Computed values

Compound; Space group; System; Theory; Calculated VBM–CBM gap [eV]
NaMgI3; R-3; start: r²SCAN; GW (G₀W₀@r2SCAN); 5.58
NiAs-type rhodium monotelluride; -; -; DFT (r2SCAN); 0.00